Computed values

According to SCAN+rVV10, Al2In3P4Sb [R3m, rhombohedral] has an electronic density of states near the Fermi level (within about 0.2 eV) of 0.057 states/eV per atom.
At the DFT-r2SCAN level, Sr3Rh3Ga8 [Immm, orthorhombic] shows a CIELAB lightness L* of 78, a CIELAB a* (+ red, − green) of -2, a b* of 5 and a CIELAB chroma C* of 5.
At the r²SCAN+rVV10 level, Cs3AuF2 [Pmc21] shows an energy above hull (E_hull) of 56 meV/atom, a crystal binding energy relative to isolated atoms of 3.32 eV atom⁻¹, a calculated density of 5.56 g/cm^3 and a formation energy per atom including spin-orbit coupling of -1.976 eV atom⁻¹.
According to DFT-r2SCAN, CdWN2 [P63/mmc, hexagonal] has an electronic density of states near the Fermi level (within about 0.2 eV) of 0.114 states/eV per atom.
At the AM05 level, the Hf3Mn2Pd (110) surface [P4/mmm, tetragonal] (film 9.0 angstroms in thickness) (remark: doubtful: the result may owe much to the strain of another method's geometry) shows a total magnetic moment per atom of 0.6 μB per atom.
According to r²SCAN+U, PuVO3 [P-1, triclinic] has a me* (DOS) of 14 mₑ, an effective density of states in the conduction band at 300 K of 1.3e+21 per cm³, a separation between the lowest conduction band and the next one of the same spin of 0.00 eV, a hole effective mass of 48 mₑ, a hole DOS effective mass of 16 mₑ and a VB effective density of states at 300 K of 1.7e+21 per cm³.
At the DFT-r2SCAN level, LiCuO [I4/mmm, tetragonal] shows an electric field gradient (EFG) Vzz at lithium nuclei of -0.25 ×10²¹ V/m², an EFG asymmetry parameter η at the Li site of 0.63, a Li quadrupolar coupling constant CQ (absolute value) of 0.241 MHz, a highest ν_NQR(Li) of 0.128 MHz, an electric field gradient (EFG) Vzz at copper nuclei of -8.03 ×10²¹ V/m² and an EFG asymmetry parameter η at the Cu site of 0.09.
According to DFT-r2SCAN, Mn3Fe5 [Pmm2, orthorhombic] has a ρλ along the worst axis of 48.7 ×10⁻¹⁶ Ω m².